With optPBE-vdW, we obtain for Ba2SrTl3S3Cl3 [Cm] a formation energy per atom of -1.79 eV per atom.

With DFT-r2SCAN, we obtain for SrSbO2F [P21/m] a Pugh ratio (K/G) of 2.10, a compressional wave velocity of 3.61 km/s, a transverse sound velocity of 1.95 km/s, a Debye velocity of 2.18 km/s, a Debye temperature θD of 243 K and a glass limit of κ_lat of 0.59 W/m·K.

With r2SCAN+U and HSE06, we obtain for Fe2ScF9 [P-3m1] a frequency of the most intense IR-active phonon of 501 cm⁻¹, an intensity of the strongest IR band of 2821 km/mol, a total infrared intensity of 6137 km/mol and a highest polar LO phonon frequency of 692 cm⁻¹.

With DFT-r2SCAN, we obtain for MnRh5Ag2 [I4/mmm] (remark: not the ground state) a magnetic moment per atom of 0.35 Bohr magnetons per atom.

With BEEF-vdW, we obtain for Mo2SSe3 [C2/m] an atomic volume of 21.6 Å³ per atom.

Calculations on a trigonal Si3N4(10-10)/VFeSb(110) stack with r2SCAN+rVV10 yield a W_sep of 2.69 J/m2, a shortest nearest-neighbour distance across the interface of 1.86 Å and an interfacial dipole shift of 1.92 eV.

With DFT-PBEsol, we obtain for Mo3Cu [Pm-3n] a mean density of states in a window of roughly ±0.2 eV centred on EF of 0.774 states/eV per atom.

With DFT-r2SCAN, we obtain for BaAu5Sn2 [Immm] a formation energy per atom of -0.40 eV per atom.

Calculations on a dilute As dopant in τ-boride Ta2Ni21B6 with DFT-r2SCAN (remark: it replaces Ta; with a chemical potential of -1.81 eV for the replaced atom) yield an impurity solution energy relative to its pure element of -0.81 eV.

Calculations on the B 1s core level of Ga7BN8 [Cm] with DFT-HSE06 yield an electron binding energy with the valence band edge Ev taken as zero of 189.04 eV.

Calculations on Ti2MnSi3 [P63/mmc] with DFT-r2SCAN yield a Vzz at the Ti nucleus of -0.79 ×10²¹ V/m², a η of the EFG at Ti of 0.24, a magnitude of e²qQ/h at the Ti site of 4.72 MHz, a Ti NQR frequency ν_NQR (highest line) of 1.01 MHz, a Vzz at the Mn nucleus of -1.64 ×10²¹ V/m² and a η of the EFG at Mn of 0.19.

Calculations on SrInBi [P3m1] with r2SCAN+rVV10 yield a formation energy per atom of -0.64 eV per atom.

With DFT-HSE06, we obtain for Tl3Pb2UTe6 [C2/m] a calculated minimum direct band gap of 0.76 eV.

With DFT-r2SCAN, we obtain for the (10-12) alpha-Ti3SiC2 surface a γ_surf of 2.39 J/m2.

Calculations on Ba_Sr in β-SrCN2 (under the most favorable growth conditions for the defect) with r2SCAN with HSE06 band edges yield a charge-state 0 formation energy (EF at the VB maximum) of 0.29 eV.

With r2SCAN+U, we obtain for PaV3O6 [R3] a net spin magnetic moment including spin–orbit interaction of 2.00 μB per formula unit.

With SCAN, we obtain for Pt5AuP [P4/mmm] (remark: doubtful: it includes the strain energy of another functional's geometry) a formation energy per atom of -0.20 eV per atom.

With DFT-HSE06, we obtain for Sn3Se3S [Cmcm] a calculated band-gap energy (incl. SOC) of 0.00 eV.

Calculations on hole transport in IrN2 [P21/c] with HSE06 + SOC yield a S at carrier concentration 1e+18 cm⁻³ and T = 600 K of 656 μV/K, a S at carrier concentration 1e+19 cm⁻³ and T = 600 K of 460 μV/K, a S at carrier concentration 1e+20 cm⁻³ and T = 600 K of 276 μV/K and a S at carrier concentration 1e+21 cm⁻³ and T = 600 K of 119 μV/K.

Calculations on AlTa2O6 [P42/mnm] with r2SCAN shifted to the HSE06 gap yield a calculated absorption edge offset above Eg of 0.07 eV, a photon energy at which the direct absorption coefficient reaches 10 μm⁻¹ of 1.64 eV, an absorption coefficient at 589 nm from direct transitions of 7.2 per μm and a theoretical maximum power conversion efficiency of a 0.5 μm thick solar cell from direct absorption of 28.0 %.

With HSE06 + SOC, we obtain for conduction-band electrons in vacancy-ordered double perovskite Cs2PtBr6 [Fm-3m] a highest power factor normalised by the relaxation time at 300 K of 8.7 ×10¹⁰ W/(m K² s), a highest power factor normalised by the relaxation time at 600 K of 22 ×10¹⁰ W/(m K² s) and a highest power factor normalised by the relaxation time at 900 K of 33 ×10¹⁰ W/(m K² s).

Calculations on TiBr2Cl [Amm2] (-1% (100) biaxial strain) with PBEsol+DMFT yield a largest persistent d-electron local moment in the paramagnet of 0.546 μB, a largest instantaneous d-shell magnetic moment of 1.440 μB and a quasi-particle mass in units of the bare band mass of 1.652.

With DFT-r2SCAN, we obtain for Ba2InO3Cl [P4/nmm] (at a temperature of 300 K) a lattice thermal conductivity of 2.1 W/m·K, an isotope-pure lattice thermal conductivity (LTC) of 2.1 W/m·K, a lattice thermal conductivity of a polycrystal with 100 nm grains of 1.7 W/m·K, a lattice thermal diffusivity of 1.1 mm²/s, a constant-volume heat capacity of 1.91 MJ/(m³ K) and an anharmonic phonon line width in % of frequency (heat-capacity-weighted average) of 5.4.

Calculations on MgIn15Bi4 [P4/mmm] with r2SCAN+rVV10 yield a real part of the relative permittivity at 633 nm of -31 and an Im(ε) at 633 nm of 24.